DFT (r2SCAN) gives CsLuBiF7 (Imma) a total magnetic moment of 0.00 μB per formula unit.

r2SCAN+rVV10 gives SiH2 (C2/m) a magnetic moment per formula unit of 0.00 μB.

DFT (r2SCAN) predicts that Ti3Ir2Au (P4/mmm) has a net magnetic moment of 1.64 μB per formula unit.

DFT (r2SCAN) predicts that LiPa2Os4Sn (P4/mmm) has a total spin moment of 0.00 μB/formula unit.